FeGa3Ir4 (space group P4/mmm, tetragonal) by r2SCAN meta-GGA -> bare plasma frequency ωpl 3.86 eV, Fermi-surface rms average of vF 4.06 ×10⁵ m/s, bulk resistivity × electron mean free path 20.6 ×10⁻¹⁶ Ω m², smallest principal plasma frequency 3.62 eV, maximum plasma frequency 3.98 eV, product of resistivity and electron mean free path along the most favourable axis 19.4 ×10⁻¹⁶ Ω m²
Ni2S (space group C2/c, monoclinic) by r2SCAN meta-GGA -> bare plasma frequency ωpl 2.67 eV, Fermi-surface rms average of vF 2.44 ×10⁵ m/s, bulk resistivity × electron mean free path 18.6 ×10⁻¹⁶ Ω m², smallest principal plasma frequency 2.11 eV, maximum plasma frequency 3.22 eV, product of resistivity and electron mean free path along the most favourable axis 12.5 ×10⁻¹⁶ Ω m²
Cu5Si (space group P4/mmm, tetragonal) by r2SCAN meta-GGA -> bare plasma frequency ωpl 7.21 eV, Fermi-surface rms average of vF 9.29 ×10⁵ m/s, bulk resistivity × electron mean free path 9.13 ×10⁻¹⁶ Ω m², smallest principal plasma frequency 6.35 eV, maximum plasma frequency 7.61 eV, product of resistivity and electron mean free path along the most favourable axis 8.16 ×10⁻¹⁶ Ω m²
LaCu3Zn2 (space group Cmcm) by r2SCAN meta-GGA -> bare plasma frequency ωpl 3.57 eV, Fermi-surface rms average of vF 4.78 ×10⁵ m/s, bulk resistivity × electron mean free path 20.2 ×10⁻¹⁶ Ω m², smallest principal plasma frequency 3.15 eV, maximum plasma frequency 3.85 eV, product of resistivity and electron mean free path along the most favourable axis 17.7 ×10⁻¹⁶ Ω m²
Be13Pu (space group Fm-3c, cubic) by r2SCAN meta-GGA -> bare plasma frequency ωpl 2.51 eV, Fermi-surface rms average of vF 3.35 ×10⁵ m/s, bulk resistivity × electron mean free path 29.3 ×10⁻¹⁶ Ω m²
Ag4La5Zn (space group P4/mmm, tetragonal) by r2SCAN meta-GGA -> bare plasma frequency ωpl 4.07 eV, Fermi-surface rms average of vF 4.93 ×10⁵ m/s, bulk resistivity × electron mean free path 15.8 ×10⁻¹⁶ Ω m², smallest principal plasma frequency 3.26 eV, maximum plasma frequency 4.42 eV, product of resistivity and electron mean free path along the most favourable axis 13.7 ×10⁻¹⁶ Ω m²
As3Au5 (space group Amm2, orthorhombic) by r2SCAN meta-GGA -> bare plasma frequency ωpl 3.66 eV, Fermi-surface rms average of vF 6.08 ×10⁵ m/s, bulk resistivity × electron mean free path 23.8 ×10⁻¹⁶ Ω m², smallest principal plasma frequency 3.39 eV, maximum plasma frequency 3.90 eV, product of resistivity and electron mean free path along the most favourable axis 21.9 ×10⁻¹⁶ Ω m²
IrSr4Zn (space group C2/c, monoclinic) by r2SCAN meta-GGA -> bare plasma frequency ωpl 2.32 eV, Fermi-surface rms average of vF 3.44 ×10⁵ m/s, bulk resistivity × electron mean free path 33.6 ×10⁻¹⁶ Ω m², smallest principal plasma frequency 1.81 eV, maximum plasma frequency 2.81 eV, product of resistivity and electron mean free path along the most favourable axis 24.0 ×10⁻¹⁶ Ω m²
AgAl3Ga2 (space group C2/m, monoclinic) by r2SCAN meta-GGA -> bare plasma frequency ωpl 8.43 eV, Fermi-surface rms average of vF 11.3 ×10⁵ m/s, bulk resistivity × electron mean free path 8.41 ×10⁻¹⁶ Ω m², smallest principal plasma frequency 7.90 eV, maximum plasma frequency 8.76 eV, product of resistivity and electron mean free path along the most favourable axis 8.03 ×10⁻¹⁶ Ω m²
tetragonal Mn2Sb (space group P4/nmm, tetragonal) by r2SCAN meta-GGA -> bare plasma frequency ωpl 2.88 eV, Fermi-surface rms average of vF 3.32 ×10⁵ m/s, bulk resistivity × electron mean free path 21.6 ×10⁻¹⁶ Ω m², smallest principal plasma frequency 2.59 eV, maximum plasma frequency 3.02 eV, product of resistivity and electron mean free path along the most favourable axis 20.4 ×10⁻¹⁶ Ω m²
BaPd2Si2 (space group Cmcm, orthorhombic) by r2SCAN meta-GGA -> bare plasma frequency ωpl 3.46 eV, Fermi-surface rms average of vF 6.39 ×10⁵ m/s, bulk resistivity × electron mean free path 27.2 ×10⁻¹⁶ Ω m², smallest principal plasma frequency 3.07 eV, maximum plasma frequency 3.76 eV, product of resistivity and electron mean free path along the most favourable axis 24.9 ×10⁻¹⁶ Ω m²
PdRhZr (space group Cmmm, orthorhombic) by r2SCAN meta-GGA -> bare plasma frequency ωpl 3.83 eV, Fermi-surface rms average of vF 5.98 ×10⁵ m/s, bulk resistivity × electron mean free path 21.1 ×10⁻¹⁶ Ω m², smallest principal plasma frequency 3.34 eV, maximum plasma frequency 4.07 eV, product of resistivity and electron mean free path along the most favourable axis 18.3 ×10⁻¹⁶ Ω m²
SrLaAu2 (space group Amm2) by r2SCAN meta-GGA -> bare plasma frequency ωpl 3.99 eV, Fermi-surface rms average of vF 5.15 ×10⁵ m/s, bulk resistivity × electron mean free path 16.7 ×10⁻¹⁶ Ω m², smallest principal plasma frequency 2.86 eV, maximum plasma frequency 4.85 eV, product of resistivity and electron mean free path along the most favourable axis 11.5 ×10⁻¹⁶ Ω m²
Ni6CuSb (space group P-6m2) by r2SCAN meta-GGA -> bare plasma frequency ωpl 2.34 eV, Fermi-surface rms average of vF 1.78 ×10⁵ m/s, bulk resistivity × electron mean free path 18.2 ×10⁻¹⁶ Ω m², smallest principal plasma frequency 2.02 eV, maximum plasma frequency 2.87 eV, product of resistivity and electron mean free path along the most favourable axis 12.0 ×10⁻¹⁶ Ω m²
NPPuZn (space group R-3m, rhombohedral) by r2SCAN meta-GGA -> bare plasma frequency ωpl 1.43 eV, Fermi-surface rms average of vF 1.41 ×10⁵ m/s, bulk resistivity × electron mean free path 40.5 ×10⁻¹⁶ Ω m², smallest principal plasma frequency 0.96 eV, maximum plasma frequency 1.61 eV, product of resistivity and electron mean free path along the most favourable axis 30.8 ×10⁻¹⁶ Ω m²
AsAuSe (space group P1, triclinic) by r2SCAN meta-GGA -> bare plasma frequency ωpl 4.68 eV, Fermi-surface rms average of vF 9.36 ×10⁵ m/s, bulk resistivity × electron mean free path 22.0 ×10⁻¹⁶ Ω m², smallest principal plasma frequency 1.47 eV, maximum plasma frequency 7.69 eV, product of resistivity and electron mean free path along the most favourable axis 8.53 ×10⁻¹⁶ Ω m²
Mg5Zr7 (space group Cm, monoclinic) by r2SCAN meta-GGA -> bare plasma frequency ωpl 1.56 eV, Fermi-surface rms average of vF 1.81 ×10⁵ m/s, bulk resistivity × electron mean free path 40.2 ×10⁻¹⁶ Ω m², smallest principal plasma frequency 1.37 eV, maximum plasma frequency 1.65 eV, product of resistivity and electron mean free path along the most favourable axis 36.6 ×10⁻¹⁶ Ω m²
Ba2Sr3Ge3Si4 (space group P-62m) by r2SCAN meta-GGA -> bare plasma frequency ωpl 2.28 eV, Fermi-surface rms average of vF 4.82 ×10⁵ m/s, bulk resistivity × electron mean free path 47.5 ×10⁻¹⁶ Ω m², smallest principal plasma frequency 0.81 eV, maximum plasma frequency 3.77 eV, product of resistivity and electron mean free path along the most favourable axis 17.8 ×10⁻¹⁶ Ω m²
LaScZn4 (space group P6/mmm, hexagonal) by r2SCAN meta-GGA -> bare plasma frequency ωpl 3.64 eV, Fermi-surface rms average of vF 4.17 ×10⁵ m/s, bulk resistivity × electron mean free path 16.6 ×10⁻¹⁶ Ω m², smallest principal plasma frequency 3.18 eV, maximum plasma frequency 3.85 eV, product of resistivity and electron mean free path along the most favourable axis 15.7 ×10⁻¹⁶ Ω m²
Ni7Al (space group Fm-3m) by r2SCAN meta-GGA -> bare plasma frequency ωpl 5.22 eV, Fermi-surface rms average of vF 3.28 ×10⁵ m/s, bulk resistivity × electron mean free path 6.97 ×10⁻¹⁶ Ω m², spin polarization of the current 10 %
BaAgAl2 (space group Cmcm) by r2SCAN meta-GGA -> bare plasma frequency ωpl 4.04 eV, Fermi-surface rms average of vF 5.86 ×10⁵ m/s, bulk resistivity × electron mean free path 18.8 ×10⁻¹⁶ Ω m², smallest principal plasma frequency 3.25 eV, maximum plasma frequency 4.50 eV, product of resistivity and electron mean free path along the most favourable axis 15.8 ×10⁻¹⁶ Ω m²
Al4Ba2SnZn3 (space group P-4m2, tetragonal) by r2SCAN meta-GGA -> bare plasma frequency ωpl 4.16 eV, Fermi-surface rms average of vF 6.63 ×10⁵ m/s, bulk resistivity × electron mean free path 20.2 ×10⁻¹⁶ Ω m², smallest principal plasma frequency 2.83 eV, maximum plasma frequency 4.69 eV, product of resistivity and electron mean free path along the most favourable axis 16.4 ×10⁻¹⁶ Ω m²
Sc4RuPt3 (space group I4/mmm) by r2SCAN meta-GGA -> bare plasma frequency ωpl 5.11 eV, Fermi-surface rms average of vF 6.33 ×10⁵ m/s, bulk resistivity × electron mean free path 12.8 ×10⁻¹⁶ Ω m², smallest principal plasma frequency 4.54 eV, maximum plasma frequency 6.09 eV, product of resistivity and electron mean free path along the most favourable axis 9.54 ×10⁻¹⁶ Ω m²
CrP (space group P63/mmc, hexagonal) by r2SCAN meta-GGA -> bare plasma frequency ωpl 2.79 eV, Fermi-surface rms average of vF 3.12 ×10⁵ m/s, bulk resistivity × electron mean free path 23.8 ×10⁻¹⁶ Ω m², smallest principal plasma frequency 2.22 eV, maximum plasma frequency 3.68 eV, product of resistivity and electron mean free path along the most favourable axis 12.3 ×10⁻¹⁶ Ω m²
Co3Sn2Zr2 (space group R3m, rhombohedral) by r2SCAN meta-GGA -> bare plasma frequency ωpl 1.96 eV, Fermi-surface rms average of vF 1.94 ×10⁵ m/s, bulk resistivity × electron mean free path 27.3 ×10⁻¹⁶ Ω m², smallest principal plasma frequency 1.83 eV, maximum plasma frequency 2.02 eV, product of resistivity and electron mean free path along the most favourable axis 25.8 ×10⁻¹⁶ Ω m²
CFe2SiTh (space group Cmcm, orthorhombic) by r2SCAN meta-GGA -> bare plasma frequency ωpl 1.06 eV, Fermi-surface rms average of vF 2.30 ×10⁵ m/s, bulk resistivity × electron mean free path 108 ×10⁻¹⁶ Ω m², smallest principal plasma frequency 0.87 eV, maximum plasma frequency 1.24 eV, product of resistivity and electron mean free path along the most favourable axis 84.5 ×10⁻¹⁶ Ω m²
Pd2CuGa (space group P4/mmm) by r2SCAN meta-GGA -> bare plasma frequency ωpl 4.51 eV, Fermi-surface rms average of vF 7.33 ×10⁵ m/s, bulk resistivity × electron mean free path 19.4 ×10⁻¹⁶ Ω m², smallest principal plasma frequency 3.88 eV, maximum plasma frequency 5.56 eV, product of resistivity and electron mean free path along the most favourable axis 13.6 ×10⁻¹⁶ Ω m²
Ca3Mg2Pd3 (space group P63/mcm, hexagonal) by r2SCAN meta-GGA -> bare plasma frequency ωpl 3.36 eV, Fermi-surface rms average of vF 4.75 ×10⁵ m/s, bulk resistivity × electron mean free path 22.5 ×10⁻¹⁶ Ω m², smallest principal plasma frequency 3.13 eV, maximum plasma frequency 3.78 eV, product of resistivity and electron mean free path along the most favourable axis 17.8 ×10⁻¹⁶ Ω m²
Mg5Pt6Sb (space group Immm, orthorhombic) by r2SCAN meta-GGA -> bare plasma frequency ωpl 5.06 eV, Fermi-surface rms average of vF 7.87 ×10⁵ m/s, bulk resistivity × electron mean free path 16.3 ×10⁻¹⁶ Ω m², smallest principal plasma frequency 3.60 eV, maximum plasma frequency 6.50 eV, product of resistivity and electron mean free path along the most favourable axis 9.71 ×10⁻¹⁶ Ω m²
Mn3PdS6 (space group R-3, rhombohedral) by r2SCAN meta-GGA -> bare plasma frequency ωpl 1.47 eV, Fermi-surface rms average of vF 2.62 ×10⁵ m/s, bulk resistivity × electron mean free path 62.8 ×10⁻¹⁶ Ω m², smallest principal plasma frequency 0.81 eV, maximum plasma frequency 1.71 eV, product of resistivity and electron mean free path along the most favourable axis 47.1 ×10⁻¹⁶ Ω m²
LaRuSc (space group P4/nmm, tetragonal) by r2SCAN meta-GGA -> bare plasma frequency ωpl 2.79 eV, Fermi-surface rms average of vF 3.20 ×10⁵ m/s, bulk resistivity × electron mean free path 21.4 ×10⁻¹⁶ Ω m², smallest principal plasma frequency 2.51 eV, maximum plasma frequency 2.92 eV, product of resistivity and electron mean free path along the most favourable axis 19.5 ×10⁻¹⁶ Ω m²
Bi4La8SnTe3 (space group R-3m, rhombohedral) by r²SCAN+rVV10 -> bare plasma frequency ωpl 2.80 eV, Fermi-surface rms average of vF 5.79 ×10⁵ m/s, bulk resistivity × electron mean free path 36.4 ×10⁻¹⁶ Ω m², smallest principal plasma frequency 2.79 eV, maximum plasma frequency 2.80 eV, product of resistivity and electron mean free path along the most favourable axis 36.4 ×10⁻¹⁶ Ω m²